First-principles data

According to r2SCAN+rVV10 and r2SCAN, HgZnSe2 (No. 115) has a frequency of the strongest IR mode of 151 1/cm, an integrated IR intensity (strongest peak) of 323 km/mol, an infrared intensity sum of 772 km/mol and a highest LO frequency of the IR-active modes of 223 1/cm.
At the r2SCAN meta-GGA level, La8Si5ON14 (No. 2) shows an energy above the hull (EAH) of 0.0 meV atom⁻¹, a cohesive energy of 6.16 eV per atom and a mass per unit volume of 5.95 g/cc.
According to r2SCAN meta-GGA, Mg3PdAu2Ga3 (No. 189) has an electric field gradient V_zz at Mg of -0.46 ×10²¹ V/m², a magnesium electric field gradient (EFG) asymmetry parameter of 0.30, a magnitude of the Mg quadrupole coupling constant of 2.23 MHz, a highest ν_NQR(Mg) of 0.659 MHz, an electric field gradient V_zz at Pd of 4.54 ×10²¹ V/m² and a palladium electric field gradient (EFG) asymmetry parameter of 0.00.
According to DFT (PBEsol), Cr2PtCu (No. 123) has a mean atomic volume of 12.7 Å^3/atom.